First-principles data

Crystal & Symmetry & Functional & Result \\
\hline
LaAg(SO4)2 & #164 & r2SCAN & C11 89.5 GPa; C12 58.7 GPa; C13 45.5 GPa; C33 92.1 GPa; C44 5.3 GPa; C14 -2.7 GPa \\
Li4PdHfO6 & #5 & HSE06 & calculated minimum direct energy gap 3.68 eV; calculated Eg (with SOC) 3.55 eV; calculated smallest same-k valence-to-conduction gap with SOC 3.68 eV \\